DFT results

Compound & Symmetry & Method & Drude plasma energy (in the basal plane) [eV] & Drude plasma energy (along c) [eV] & Resistivity times mean free path, ρλ (mean over directions) [10⁻¹⁶ Ω m²] & Resistivity times mean free path, ρλ (in the basal plane) [10⁻¹⁶ Ω m²] & Resistivity times mean free path, ρλ (along c) [10⁻¹⁶ Ω m²] & Poisson's ratio (Hill average) \\
\hline
AlCoCu2 & P4mm & PBEsol & 4.703 & 3.667 & 11.63 & 10.33 & 15.53 & 0.359 \\